Computed values

| compound | symmetry | system | functional | remark | result |
|---|---|---|---|---|---|
| InO(OH) (indium oxide hydroxide) | No. 31 | at 600 K | r2SCAN | - | median phonon MFP for thermal transport 23 nm; thermal-conductivity-weighted median phonon group velocity 3.0 km/s; median lifetime of the phonons responsible for heat conduction 6.9 ps |
| Ba2P2TeO9 | P-1 | - | r2SCAN | without LO-TO splitting | top zone-centre optical mode 1164 cm^-1 |
| NiCu4Zn4 | I4/mmm | - | r2SCAN | - | imaginary part of the interband dielectric function at 3 eV 9.8; imaginary part of the interband dielectric function at 5 eV 6.3 |
| Pt₁₄VTi | No. 123 | - | r2SCAN | - | N(EF) including spin-orbit coupling 1.07 per eV per atom; cohesive energy with SOC 5.46 eV/atom |
| SnGaMn | No. 139 | - | r2SCAN | - | formation energy -0.08 eV/atom |
| BaTbMn2O6 | P21/c | - | r2SCAN+U | - | O 2p orbital occupancy per atom 5.1; centre of gravity of the occupied O 2p states with respect to the Fermi energy -3.41 eV |
| Au₂Ca₃Sb | No. 164 | - | r2SCAN | - | CIE 1976 lightness 77; color coordinate a* 5; b* (CIELAB color) 5; C* value in CIELAB color space 7 |
| V₄Ti₂Ge₃C₃ | No. 15 | - | r2SCAN | - | ⟨V_Bader⟩(Ti) 9.0 Å3; ⟨V_Bader⟩(V) 9.1 Å3; ⟨V_Bader⟩(Ge) 19.2 Å3; ⟨V_Bader⟩(C) 11.4 Å3 |